DFT results

r²SCAN predicts that FeSn with 5/12 of the Fe sublattice occupied by Ni (remark: it fails the test of stability) has a volume change relative to the constituent elements of -8.01 %, a formation enthalpy ΔH_f of -0.0593 eV/atom and a formation energy relative to competing phases of 0.060 eV/atom.
r²SCAN predicts that solid Ag₅Zn₈ has a volume change relative to the constituent elements of -0.829 %, a formation enthalpy ΔH_f of -44.6 kJ/mol and a formation energy relative to competing phases of -14 kJ/mol.
r²SCAN gives AuSn₂ in which Co and Pb respectively replace 1 of 8 Au and 6 of 16 Sn atoms a volume change relative to the constituent elements of 2.42 %, a formation enthalpy ΔH_f of -0.0822 eV/atom and a formation energy relative to competing phases of 0.0463 eV/atom.
r²SCAN predicts that Ag₉In₄ in which Au and Al respectively replace 7 of 36 Ag and 3 of 16 In atoms (remark: it fails the test of stability) has a volume change relative to the constituent elements of -4.95 %, a formation enthalpy ΔH_f of -0.1035 eV/atom and a formation energy relative to competing phases of 0.045 eV/atom.
r²SCAN predicts that Cu₆Sn₅ with 2/12 of the Cu sublattice occupied by Fe has a volume change relative to the constituent elements of -6.35 %, a formation enthalpy ΔH_f of -0.0168 eV/atom and a formation energy relative to competing phases of 0.030 eV/atom.
r²SCAN predicts that Ag₃Sn in which Pt and Sb respectively replace 9 of 18 Ag and 2 of 6 Sn atoms (remark: it fails the test of stability) has a volume change relative to the constituent elements of -5.70 %, a formation enthalpy ΔH_f of -0.199 eV/atom and a formation energy relative to competing phases of 0.12 eV/atom.
r²SCAN gives AuIn₂ with 1/7 of the Au sublattice occupied by Cu a volume change relative to the constituent elements of 0.59 %, a formation enthalpy ΔH_f of -0.2769 eV/atom and a formation energy relative to competing phases of -0.0068 eV/atom.
r²SCAN gives Cu₃Al in which Fe and Bi respectively replace 4 of 18 Cu and 3 of 6 Al atoms (remark: it fails the test of stability) a volume change relative to the constituent elements of -8.06 %, a formation enthalpy ΔH_f of 0.110 eV/atom and a formation energy relative to competing phases of 0.21 eV/atom.